Computed values

Compound; Symmetry; Case; Method; Remark; Result
Zn2In2Se5; No. 160; -; r²SCAN+rVV10; -; "convex hull distance ΔE_hull 72 meV atom⁻¹; crystal binding energy relative to isolated atoms 3.15 eV per atom; crystal density 5.55 g/cc"
HfIr3B4; No. 176; -; r²SCAN+SOC; The undoped crystal's own electrons and holes change the coefficient by 10 μV/K or more up to 10²¹ per cm³ at 300 K, up to 10²¹ at 600 K and up to 10²¹ at 900 K, and the second set's often at heavier doping and lower temperature too. Those values, of which some even have their sign reversed, hang on the overlap, and on giving electrons and holes the same relaxation time. r2SCAN can close a real gap. HSE06 gives these bands no gap; "thermopower S (undoped, T = 300 K) 0 uV/K; thermopower S (undoped, T = 600 K) 2 uV/K; thermopower S (undoped, T = 900 K) 0 uV/K"
VFeCoAl; No. 216; -; r2SCAN; -; minimum optical phonon frequency ω_min at the Γ point (imaginary modes negative) 241.8 cm-1
ordered In0.25Ga0.75Se0.75S0.25; No. 6; nanosheet, 1 layer; HSE06+D3; -; cleavage energy E_cl 0.19 J/m2
Au5Ge2Sb2; C2/m; -; r2SCAN; -; "Bader partial charge averaged over Au sites -0.41 e; Bader partial charge averaged over Ge sites 0.56 e; Bader partial charge averaged over Sb sites 0.46 e"
Lu2Zr2Se7; No. 227; -; r2SCAN; -; E_f -1.51 eV per atom
Ni2Cu3; No. 166; -; r2SCAN; -; "electron occupation of the 3d subshell per nickel atom 8.9; occupied Ni 3d band center relative to the Fermi level -1.71 eV; electron occupation of the 3d subshell per copper atom 9.8; occupied Cu 3d band center relative to the Fermi level -2.98 eV"
BiSc(BO3)2; No. 148; (01-12)-oriented surface; r2SCAN; -; surface energy γ 0.79 J/m2
Zr2V3Al; No. 166; -; r2SCAN; -; "principal component of the electric field gradient at the zirconium site -5.63 ×10²¹ V/m²; quadrupole asymmetry parameter for zirconium 0.42; absolute value of eQV_zz/h at the zirconium nucleus 23.9 MHz; highest Zr NQR frequency 6.95 MHz; principal component of the electric field gradient at the vanadium site 1.30 ×10²¹ V/m²; quadrupole asymmetry parameter for vanadium 0.24"
Pt3Ti2CuAl6; No. 65; -; r2SCAN; -; average volume per atom 14.6 Å³ per atom
Mg6SeS5; C2/m; at 300 K; r2SCAN; -; "median mean free path Λ of thermal energy carriers 41 nm; κ-weighted median phonon speed 3.9 km s⁻¹; median relaxation time τ of the heat carriers 9.5 ps"
Ti2VZn; No. 123; -; MACE-MPA-0 (machine-learned potential); -; minimum optical phonon frequency ω_min at the Γ point (imaginary modes negative) 119.3 cm-1
OsB2; P63/mmc; -; r2SCAN; -; "shortest B–B distance 1.86 Å; Os–B nearest-neighbor distance 2.21 Å"
AgMg2AlTe4; I-42m; Ag vacancy, in the growth that favours it most; r²SCAN+rVV10 with HSE06 band edges; further charges may be stable; formation energy (E_F = E_g/2) 0.08 eV
RbLiUSe3; Cmcm; -; r²SCAN+rVV10; -; "hole effective mass along the c axis 4.8 m_0; m_h* (∥ a) 6.4 m_0; hole mass along the b-axis 38 m_0"
Ca4Ir7Sb6; No. 229; -; r2SCAN; -; "T_c (μ* = 0.10) 0.52 K; T_c (μ* = 0.16) 0.00 K"